DFT results

Within r2SCAN+D3(BJ), Hf2S8TaZr [No. 12] is found to have a unit cell volume (Z = 2) of 517.3 Å³.
EuCl2F [C2/c] was studied in DFT-r2SCAN, where its volume of the unit cell (16 atoms) equals 350.1 Å³.
AgCl6Cu [No. 148] was studied in HISS, where its unit-cell volume (hexagonal axes) equals 545.0 Å³, its number of atoms in the cell equals 24 and its volume per atom equals 22.71 Å³.
Within DFT-r2SCAN, Ag2GaLa4Pb [No. 166] is found to have a unit cell volume (hexagonal axes) of 691.1 Å³, a number of atoms in the cell of 24 and a volume per atom of 28.80 Å³.
Within DFT-r2SCAN, As3Lu2O12Rb3 [No. 5] is found to have a cell volume V (80 atoms) of 1223 Å³.
Within DFT-r2SCAN, Ca2MnFeSn2 [P4/nmm] is found to have a cell volume of 293.9 Å³ and a number of atoms in the cell of 12.
Within DFT-HSE06, Fe7Ni [Pmmm] is found to have a volume of the unit cell (Z = 1) of 97.74 Å³.
Within HSE06+D3, F6NO2P [No. 65] is found to have a cell volume V of 248.4 Å³, a number of atoms in the cell of 20 and a volume per atom of 12.42 Å³.
Within DFT-PBE, LaLuSc2O6 [I-42m] is found to have a unit cell volume of 256.8 Å³, a number of formula units Z of 2 and a volume per atom of 12.84 Å³.
Within DFT-r2SCAN, PbRh3Sn2 [No. 191] is found to have a volume of the conventional unit cell (6 atoms) of 119.2 Å³.
Sr2Mo4SiGe3C2 [I4mm] was studied in BEEF-vdW, where its cell volume equals 416.0 Å³ and its number of atoms in the cell equals 24.
TaCo2As3 [P63/mmc] was studied in r2SCAN+rVV10, where its unit cell volume (Z = 2) equals 175.9 Å³.
Within vdW-DF3-opt2, AgBaSb [No. 187] is found to have a cell volume of 281.0 Å³ and a number of formula units Z of 3.
Within DFT-r2SCAN, Cu2InPt [No. 139] is found to have a cell volume (8 atoms) of 117.3 Å³.
Within PBE+D3(BJ), BaHgO2 [R-3m] is found to have a volume of the unit cell (hexagonal axes, Z = 3) of 296.7 Å³.
Within DFT-PBEsol, F6HfMg [No. 163] is found to have a unit-cell volume (16 atoms) of 219.4 Å³.
Within DFT-PBEsol, Zr6ScGa2O3 [C2/m] is found to have a unit cell volume of 389.7 Å³ and a number of formula units Z of 2.
Within DFT (LDA), RhRu3 [No. 221] is found to have a conventional cell volume of 52.41 Å³ and a number of atoms in the cell of 4.
Within DFT-r2SCAN, Ag3Ba2CaSn4 [No. 115] is found to have a unit cell volume (10 atoms) of 289.3 Å³.
Within DFT-r2SCAN, K4NiO4 [No. 12] is found to have a volume of the conventional unit cell (18 atoms) of 315.4 Å³.
SSe2Sn4Te [No. 6] was studied in rev-vdW-DF2, where its unit cell volume equals 225.1 Å³ and its number of formula units Z equals 1.
silver nickelate (AgNiO2) [No. 12] was studied in SevenNet-l3i5 (machine-learned potential) (remark: doubtful: it relaxed to a cell whose proportions differ from the given one's by over 8%), where its volume of the conventional unit cell (8 atoms) equals 89.89 Å³ and its volume per atom equals 11.24 Å³.
PZT 50/50 (Pb2ZrTiO6) [No. 123] was studied in DFT-PBEsol, where its cell volume V equals 131.2 Å³ and its number of atoms in the cell equals 10.
eta-Ni3Ti [No. 194] was studied in BLYP, where its unit cell volume (Z = 4) equals 196.2 Å³.